{"formula": "Sc3Ru2Al", "sg": "P4/mmm", "xc": "PET-MAD-S 1.6 (machine-learned potential)", "conventional cell volume [Å³]": 104.2, "number of atoms in the cell": 6}
{"formula": "rhombohedral ordered AlP0.25Sb0.75", "sg": "R3m", "xc": "PET-OMat-S (machine-learned potential)", "conventional cell volume (hexagonal axes, 24 atoms) [Å³]": 665.6}
{"formula": "trigonal Y2Cu2GeSn", "sg": "P3m1", "xc": "SCAN", "conventional cell volume (6 atoms) [Å³]": 119.0}
{"formula": "ZnGe2O5", "sg": "C2/c", "xc": "r2SCAN meta-GGA", "conventional cell volume [Å³]": 361.1, "number of formula units Z": 4, "volume per atom [Å³]": 11.28}
{"formula": "orthorhombic Mo3Ir4Co", "sg": "Cmm2", "xc": "r2SCAN meta-GGA", "conventional cell volume [Å³]": 228.5, "number of atoms in the cell": 16}
{"formula": "cubic AgAl5O8", "sg": "F-43m", "xc": "r2SCAN+rVV10", "conventional cell volume [Å³]": 546.0, "number of atoms in the cell": 56}
{"formula": "MgIn2S4", "sg": "I-4", "xc": "r2SCAN meta-GGA", "conventional cell volume [Å³]": 358.4, "number of formula units Z": 2}
{"formula": "hcp Ru", "sg": "P63/mmc", "xc": "r2SCAN meta-GGA", "conventional cell volume [Å³]": 27.09, "number of atoms in the cell": 2, "volume per atom [Å³]": 13.55}
{"formula": "K2LiCoF6", "sg": "C2/m", "xc": "r2SCAN+U", "conventional cell volume (40 atoms) [Å³]": 520.0}
{"formula": "Hf2WAl2Ga", "sg": "C2/m", "xc": "PET-OMat-S (machine-learned potential)", "conventional cell volume (Z = 2) [Å³]": 210.3, "volume per atom [Å³]": 17.52}
{"formula": "orthorhombic Pd2Cu5Si", "sg": "Pbam", "xc": "r2SCAN meta-GGA", "conventional cell volume [Å³]": 199.4, "number of atoms in the cell": 16}
{"formula": "cubic HfFeIrAl", "sg": "F-43m", "xc": "HISS", "conventional cell volume (Z = 4) [Å³]": 230.9, "volume per atom [Å³]": 14.43}
{"formula": "CaBe2N2", "sg": "I4/mmm", "xc": "r2SCAN meta-GGA", "conventional cell volume [Å³]": 89.10, "number of atoms in the cell": 10, "volume per atom [Å³]": 8.910}
{"formula": "zinc-blende cadmium sulphide", "sg": "F-43m", "xc": "DFT-LDA", "conventional cell volume [Å³]": 192.5, "number of formula units Z": 4, "volume per atom [Å³]": 24.06}
{"formula": "NaCd2InS4", "sg": "Cm", "xc": "MACE-MPA-0 (machine-learned potential)", "conventional cell volume [Å³]": 430.5, "number of formula units Z": 2}
{"formula": "orthorhombic GaSBr", "sg": "Pmn21", "xc": "optB88-vdW", "conventional cell volume [Å³]": 155.9, "number of atoms in the cell": 6}